Computed values

NiPtAl4 (I41/amd, no. 141) was studied in r²SCAN, where its net magnetization equals 0.00 μB per atom. Li3AsSe4 (Pmn21, no. 31) (temperature: 300) was studied in Boltzmann equation in PET-MAD, on a structure that the potential relaxed and DFT didn't, where its relative coherence contribution to the lattice thermal conductivity at room temperature (BTE, machine-learned potential) equals 8 %, its relative contribution of four-phonon processes to the scattering of heat-carrying modes at room temperature, from the Boltzmann transport equation with a machine-learned potential equals 13 % and its phonon mean free path at 50% cumulative lattice thermal conductivity at room temperature (BTE, machine-learning potential) equals 26.2 nm. Cs2Na3(CN2)2(N3) (Cm, no. 8) was studied in r²SCAN, where its average volume per atom equals 17.5 Å³ per atom. PbF2 (P-62m) was studied in r²SCAN, where its net magnetization equals 0.00 μB per atom. MgHgCl3 (Immm) was studied in r2SCAN+rVV10, where its average volume per atom equals 25.9 Å³ per atom. Within r2SCAN+U, ScMoO3 (R3c, no. 161) is found to have an enthalpy of formation of -2.91 eV per atom. RaMg (Pm-3m, no. 221) was studied in PBEsol with the coupling to phonons, where its Sommerfeld constant γ equals 4.24 mJ/(mol K²). Within r2SCAN+rVV10, CuSbCl6 (R3) is found to have an average volume per atom of 24.8 Å³ per atom. galena (lead sulfide) (Fm-3m, no. 225) (biaxially strained by +3% in the (001) plane) was studied in PBEsol, where its calculated smallest direct gap equals 0.354 eV. Experiment gives unstrained PbS (rocksalt, Fm-3m) a smallest direct gap of 0.41 eV (300 K). Within MACE-MPA-0 (machine-learned potential), AsGaY2N4 (Pm) is found to have a lowest zone-center optical phonon frequency (negative if imaginary) of -39.94 cm⁻¹. Within r2SCAN+rVV10, Ca3SbI3 (Pm-3m) is found to have a hole effective mass in the heaviest direction of 0.48 m0, an energy separation to the next band at the valence band maximum of 0.00 eV, a minimum CB to CB+1 separation ΔE_min around the CBM of 0.00 eV, a smallest energy separation to the next band among states near the valence band maximum of 0.00 eV, a largest effective mass of either carrier type along any direction of 0.48 m0 and a greater of the density-of-states masses m_de and m_dh of 1.09 m0. Cs6NaSbTe (P-6) was studied in r²SCAN, where its average volume per atom equals 61.2 Å³ per atom. Within PBEsol+DMFT at 600 K with U = 12 eV, La2NiAlO6 (C2/m, no. 12) (u: 12.0, double counting: following, kelvin: 600) is found to have a percentage of magnetic-ion-derived states at the poorer edge of the DMFT gap E_g, reported as 0 if E_g is zero or set by a wide band of 44 %. rubidium stannate (Cmcm, no. 63) was studied in HSE06, where its calculated minimum direct energy gap equals 3.93 eV. Within r²SCAN, InTi4N3 (R-3m, no. 166) is found to have a crystallographic density D_x of 6.11 g cm⁻³, an E_compound − E_competing phases of 25 meV atom⁻¹, an atomization energy per atom of 6.00 eV per atom and a D(E_F) of 0.37 per eV per atom. HB3O5 (P21/c, no. 14) was studied in GW (G₀W₀@r2SCAN), where its calculated band gap equals 10.51 eV.